At the DFT-PBEsol level, wurtzite CdS in P6₃mc, No. 186 shows a volume of the conventional unit cell of 99.32 Å³ and a number of formula units Z of 2.

According to DFT-r2SCAN, ZrTiZn in I4mm, No. 107 has a volume of the conventional unit cell (Z = 2) of 109.5 Å³.

At the DFT-PBE level, NaMgBi in P4/nmm, No. 129 shows a volume of the conventional unit cell (Z = 2) of 177.3 Å³.

According to DFT-r2SCAN, K₃ReH₈ in I4̄2m, No. 121 has a volume of the conventional unit cell (24 atoms) of 313.7 Å³.

According to PET-OMat-S+D3(BJ) (machine-learned potential), AlTaO4 in R-3m has a volume of the conventional unit cell (hexagonal axes) of 171.6 Å³ and a number of formula units Z of 3.

At the DFT-r2SCAN level, CuAl₈Si₇O₂₈ in P1, No. 1 shows a volume of the conventional unit cell (Z = 1) of 469.5 Å³ and a volume per atom of 10.67 Å³.

According to DFT-r2SCAN, Ag₂SnGeS₄ in Pmn2₁, No. 31 has a volume of the conventional unit cell of 374.4 Å³ and a number of formula units Z of 2.

At the DFT-r2SCAN level, CuZn₂AlTe₄ in I4̄2m, No. 121 shows a volume of the conventional unit cell (Z = 2) of 447.4 Å³ and a volume per atom of 27.96 Å³.